First-principles data

| Crystal | Symmetry | Theory | Remark | Undoped Seebeck coefficient with scattering by density of states (300 K) [μV/K] | Undoped Seebeck coefficient with scattering by density of states (600 K) [μV/K] | Undoped Seebeck coefficient with scattering by density of states (900 K) [μV/K] |
|---|---|---|---|---|---|---|
| SnCdAg2SeS3 | Cm, monoclinic | r2SCAN + spin-orbit coupling | The undoped crystal's own electrons and holes change the coefficient by 10 μV/K or more up to 10¹⁸ per cm³ at 600 K and up to 10¹⁹ at 900 K, and the second set's often at heavier doping and lower temperature too. Those values, of which some even have their sign reversed, hang on the gap, and on giving electrons and holes the same relaxation time. r2SCAN usually makes a gap too narrow. HSE06 gives these bands a gap of 1.14 eV | -852 | -410 | -259 |